Computed values

O₄V₃ (space group I4₁md), (101) slab, on: cation | r2SCAN+U (remark: with the H2O split) | E_ads (H₂O, metal/metalloid ion site) -2.28 eV | adsorption energy difference (CO minus H₂O) at a metal or metalloid cation site 1.06 eV